Calculated properties

| Crystal | Symmetry | Case | Theory | E_ads(H) on an anion [eV] |
|---|---|---|---|---|
| TlCrO3 | Pnma | (121) surface | r2SCAN+U | -1.23 |
| InWO₄ | Cmmm, orthorhombic | (100) surface plane, on: anion | r2SCAN+U | -0.77 |
| Ca₂VO₃ | P3̄m1, trigonal | (101̄2) surface plane, on: anion, u: V 0 | r2SCAN+U with 0 eV on V | 1.18 |
| lead(II,IV) oxide | Pbam, orthorhombic | (110) surface plane | r2SCAN meta-GGA | -0.50 |